Calculated properties

formula & space group & experiment & method & result \\
\hline
Sr4RhAg & C2/c & - & DFT (r2SCAN) & E above hull 16 meV per atom; cohesive energy (E$_{coh}$) 2.79 eV per atom; DOS at E$_{F}$ 0.58 per eV per atom; band value of the electronic specific heat coefficient 8.22 mJ/(mol K²); theoretical density 4.38 g cm⁻³ \\
AgTi$_{2}$ZrN & P4/mmm, No. 123 & - & DFT (r2SCAN) & E above hull 75 meV per atom; cohesive energy (E$_{coh}$) 5.39 eV per atom; DOS at E$_{F}$ 0.43 per eV per atom; band value of the electronic specific heat coefficient 5.05 mJ/(mol K²); theoretical density 6.66 g cm⁻³ \\
RbPdPuS$_{3}$ (rubidium palladium plutonium sulfide) & P2$_{1}$/m, #11 & - & r²SCAN+rVV10 & E above hull 93 meV per atom; cohesive energy (E$_{coh}$) 4.41 eV per atom; DOS at E$_{F}$ 0.28 per eV per atom; band value of the electronic specific heat coefficient 3.90 mJ/(mol K²); theoretical density 5.61 g cm⁻³; E$_{form}$ (SOC) -1.385 eV per atom \\
intermetallic SrPd$_{3}$Bi$_{2}$ & C2/m, #12 & - & DFT (r2SCAN) & E above hull 6 meV per atom; cohesive energy (E$_{coh}$) 3.66 eV per atom; DOS at E$_{F}$ 0.45 per eV per atom; band value of the electronic specific heat coefficient 6.30 mJ/(mol K²); theoretical density 10.01 g cm⁻³; E$_{form}$ (SOC) -0.510 eV per atom \\
Ta$_{2}$GaC (tantalum gallium carbide) & R$\bar{3}$m, #166 & Ta2GaC (P63/mmc): density = 13.05 g/cm³ (theoretical density from lattice parameters) & DFT (r2SCAN) & E above hull 108 meV per atom; cohesive energy (E$_{coh}$) 7.06 eV per atom; DOS at E$_{F}$ 0.45 per eV per atom; band value of the electronic specific heat coefficient 4.20 mJ/(mol K²); theoretical density 12.82 g cm⁻³; E$_{form}$ (SOC) -0.471 eV per atom \\
Cr$_{2}$SnPoO$_{8}$ & Cmmm, #65 & - & r²SCAN+U & E above hull 116 meV per atom; DOS at E$_{F}$ 0.26 per eV per atom; band value of the electronic specific heat coefficient 7.4 mJ/(mol K²); theoretical density 6.79 g cm⁻³; E$_{form}$ (SOC) -1.649 eV per atom \\
K$_{2}$CrAs$_{2}$ (potassium chromium arsenide) & Ibam, #72 & - & r²SCAN+rVV10 & E above hull 43 meV per atom; cohesive energy (E$_{coh}$) 2.81 eV per atom; DOS at E$_{F}$ 0.73 per eV per atom; band value of the electronic specific heat coefficient 8.55 mJ/(mol K²); theoretical density 3.16 g cm⁻³ \\
ordered RhGa$_{0.5}$Al$_{0.5}$ & P4/mmm, #123 & - & DFT (r2SCAN) & E above hull 0.0 meV per atom; cohesive energy (E$_{coh}$) 5.28 eV per atom; DOS at E$_{F}$ 0.27 per eV per atom; band value of the electronic specific heat coefficient 1.28 mJ/(mol K²); theoretical density 9.41 g cm⁻³ \\
Ba$_{2}$Au$_{2}$BiAs (barium gold bismuth arsenide) & P$\bar{6}$m2, #187 & - & r²SCAN+rVV10 & E above hull 34 meV per atom; cohesive energy (E$_{coh}$) 3.91 eV per atom; DOS at E$_{F}$ 0.06 per eV per atom; band value of the electronic specific heat coefficient 0.84 mJ/(mol K²); theoretical density 8.85 g cm⁻³; E$_{form}$ (SOC) -0.952 eV per atom \\
ordered Sr$_{0.5}$Ca$_{0.5}$PdIn$_{2}$ & Amm2, #38 & - & DFT (r2SCAN) & E above hull 4 meV per atom; cohesive energy (E$_{coh}$) 3.41 eV per atom; DOS at E$_{F}$ 0.36 per eV per atom; band value of the electronic specific heat coefficient 3.40 mJ/(mol K²); theoretical density 7.02 g cm⁻³ \\
Tl3WI2Cl6 & P-1 & - & r²SCAN+U+rVV10 & E above hull 122 meV per atom; DOS at E$_{F}$ 0.03 per eV per atom; band value of the electronic specific heat coefficient 1.0 mJ/(mol K²); theoretical density 5.53 g cm⁻³ \\
NiSbF & Pmn2$_{1}$, #31 & - & DFT (r2SCAN) & E above hull 446 meV per atom; cohesive energy (E$_{coh}$) 3.50 eV per atom; DOS at E$_{F}$ 0.22 per eV per atom; band value of the electronic specific heat coefficient 1.53 mJ/(mol K²); theoretical density 6.53 g cm⁻³; E$_{form}$ (SOC) -0.802 eV per atom \\
intermetallic MgHfPt & P4/nmm, #129 & - & DFT (r2SCAN) & E above hull 66 meV per atom; cohesive energy (E$_{coh}$) 5.37 eV per atom; DOS at E$_{F}$ 0.57 per eV per atom; band value of the electronic specific heat coefficient 4.05 mJ/(mol K²); theoretical density 11.69 g cm⁻³; E$_{form}$ (SOC) -0.789 eV per atom \\
intermetallic CaYCo & Cmcm, #63 & - & DFT (r2SCAN) & E above hull 39 meV per atom; cohesive energy (E$_{coh}$) 3.68 eV per atom; DOS at E$_{F}$ 0.59 per eV per atom; band value of the electronic specific heat coefficient 4.17 mJ/(mol K²); theoretical density 3.66 g cm⁻³ \\
Zr$_{2}$Mo$_{3}$Si$_{4}$ (zirconium molybdenum silicide) & P2$_{1}$/c, #14 & - & DFT (r2SCAN) & E above hull 9 meV per atom; cohesive energy (E$_{coh}$) 5.94 eV per atom; DOS at E$_{F}$ 0.60 per eV per atom; band value of the electronic specific heat coefficient 12.78 mJ/(mol K²); theoretical density 6.88 g cm⁻³ \\
Zr$_{2}$NbTe$_{4}$ (zirconium niobium telluride) & C2/m, #12 & - & r²SCAN+rVV10 & E above hull 58 meV per atom; cohesive energy (E$_{coh}$) 4.97 eV per atom; DOS at E$_{F}$ 0.38 per eV per atom; band value of the electronic specific heat coefficient 6.23 mJ/(mol K²); theoretical density 7.01 g cm⁻³; E$_{form}$ (SOC) -0.856 eV per atom \\
Rb$_{2}$Te$_{2}$Se$_{3}$ & C2/m, #12 & - & r²SCAN+rVV10 & E above hull 91 meV per atom; cohesive energy (E$_{coh}$) 2.75 eV per atom; DOS at E$_{F}$ 0.29 per eV per atom; band value of the electronic specific heat coefficient 4.76 mJ/(mol K²); theoretical density 4.39 g cm⁻³; E$_{form}$ (SOC) -0.639 eV per atom \\
Sr$_{3}$Rh$_{2}$Pd$_{2}$Sb$_{4}$ (strontium rhodium palladium antimonide) & P$\bar{3}$m1, #164 & - & r²SCAN+rVV10 & E above hull 82 meV per atom; cohesive energy (E$_{coh}$) 4.23 eV per atom; DOS at E$_{F}$ 0.50 per eV per atom; band value of the electronic specific heat coefficient 13.0 mJ/(mol K²); theoretical density 6.81 g cm⁻³; E$_{form}$ (SOC) -0.815 eV per atom \\
Mn5Si3-type Zr$_{5}$Si$_{3}$ & P6$_{3}$/mcm, #193 & Sommerfeld coefficient = 23.36 mJ/(mol K²) (low-temperature specific heat), density = 5.88 g/cm³ (hexagonal, theoretical density) & DFT (r2SCAN) & E above hull 22 meV per atom; cohesive energy (E$_{coh}$) 6.17 eV per atom; DOS at E$_{F}$ 0.37 per eV per atom; band value of the electronic specific heat coefficient 6.88 mJ/(mol K²); theoretical density 5.82 g cm⁻³ \\
Y4ZnS2 & Cmcm & - & DFT (r2SCAN) & E above hull 1 meV per atom; cohesive energy (E$_{coh}$) 4.84 eV per atom; DOS at E$_{F}$ 0.74 per eV per atom; band value of the electronic specific heat coefficient 12.25 mJ/(mol K²); theoretical density 4.76 g cm⁻³ \\
Ti$_{2}$IrPdCu$_{2}$Ga$_{2}$ & P$\bar{4}$m2, #115 & - & DFT (r2SCAN) & E above hull 68 meV per atom; cohesive energy (E$_{coh}$) 4.78 eV per atom; DOS at E$_{F}$ 0.53 per eV per atom; band value of the electronic specific heat coefficient 10.00 mJ/(mol K²); theoretical density 9.76 g cm⁻³; E$_{form}$ (SOC) -0.520 eV per atom \\
Ta$_{4}$CSe$_{5}$ & C2/m, #12 & - & DFT (r2SCAN) & E above hull 22 meV per atom; cohesive energy (E$_{coh}$) 6.08 eV per atom; DOS at E$_{F}$ 0.21 per eV per atom; band value of the electronic specific heat coefficient 4.8 mJ/(mol K²); theoretical density 9.69 g cm⁻³; E$_{form}$ (SOC) -0.870 eV per atom \\
intermetallic TiV$_{2}$Ni & P4mm, #99 & - & DFT (r2SCAN) & E above hull 75 meV per atom; cohesive energy (E$_{coh}$) 4.79 eV per atom; DOS at E$_{F}$ 1.05 per eV per atom; band value of the electronic specific heat coefficient 9.84 mJ/(mol K²); theoretical density 6.45 g cm⁻³ \\
Ni3PdPt3 & R-3 & - & DFT (r2SCAN) & E above hull 54 meV per atom; cohesive energy (E$_{coh}$) 5.07 eV per atom; DOS at E$_{F}$ 0.98 per eV per atom; band value of the electronic specific heat coefficient 16.10 mJ/(mol K²); theoretical density 15.29 g cm⁻³; E$_{form}$ (SOC) -0.054 eV per atom \\
YMnSe$_{3}$ (yttrium manganese selenide) & Pnma, #62 & - & DFT (r2SCAN) & E above hull 91 meV per atom; cohesive energy (E$_{coh}$) 4.39 eV per atom; DOS at E$_{F}$ 0.26 per eV per atom; band value of the electronic specific heat coefficient 3.05 mJ/(mol K²); theoretical density 5.88 g cm⁻³ \\
intermetallic Sr$_{2}$MgAg$_{4}$Sn$_{3}$ & P$\bar{4}$m2, #115 & - & DFT (r2SCAN) & E above hull 42 meV per atom; cohesive energy (E$_{coh}$) 3.03 eV per atom; DOS at E$_{F}$ 0.44 per eV per atom; band value of the electronic specific heat coefficient 10.3 mJ/(mol K²); theoretical density 6.52 g cm⁻³; E$_{form}$ (SOC) -0.371 eV per atom \\
intermetallic Sc$_{2}$ZrZn$_{9}$ & R$\bar{3}$m, #166 & - & DFT (r2SCAN) & E above hull 34 meV per atom; cohesive energy (E$_{coh}$) 2.56 eV per atom; DOS at E$_{F}$ 0.53 per eV per atom; band value of the electronic specific heat coefficient 15.0 mJ/(mol K²); theoretical density 6.68 g cm⁻³ \\
intermetallic LaRhAl$_{2}$ & Cmcm, #63 & - & DFT (r2SCAN) & E above hull 0.0 meV per atom; cohesive energy (E$_{coh}$) 4.98 eV per atom; DOS at E$_{F}$ 0.52 per eV per atom; band value of the electronic specific heat coefficient 4.92 mJ/(mol K²); theoretical density 5.94 g cm⁻³ \\
HfAuSi (hafnium gold silicide) & C2/m, #12 & - & DFT (r2SCAN) & E above hull 12 meV per atom; cohesive energy (E$_{coh}$) 5.41 eV per atom; DOS at E$_{F}$ 0.34 per eV per atom; band value of the electronic specific heat coefficient 2.40 mJ/(mol K²); theoretical density 13.15 g cm⁻³; E$_{form}$ (SOC) -0.617 eV per atom \\
ordered Ta$_{2}$Ga$_{0.5}$Al$_{0.5}$ & P4/mcc, #124 & - & DFT (r2SCAN) & E above hull 46 meV per atom; cohesive energy (E$_{coh}$) 6.63 eV per atom; DOS at E$_{F}$ 0.53 per eV per atom; band value of the electronic specific heat coefficient 3.78 mJ/(mol K²); theoretical density 13.42 g cm⁻³; E$_{form}$ (SOC) -0.268 eV per atom \\
Cs$_{3}$LiU$_{2}$S$_{6}$ & C2/m & - & r²SCAN+rVV10 & E above hull 13 meV per atom; cohesive energy (E$_{coh}$) 4.57 eV per atom; DOS at E$_{F}$ 0.17 per eV per atom; band value of the electronic specific heat coefficient 4.9 mJ/(mol K²); theoretical density 5.17 g cm⁻³; E$_{form}$ (SOC) -1.713 eV per atom \\
CuCoIrO$_{6}$ (copper cobalt iridium oxide) & P$\bar{1}$, #2 & - & r²SCAN+U & E above hull 120 meV per atom; DOS at E$_{F}$ 0.45 per eV per atom; band value of the electronic specific heat coefficient 9.54 mJ/(mol K²); theoretical density 7.53 g cm⁻³; E$_{form}$ (SOC) -0.777 eV per atom \\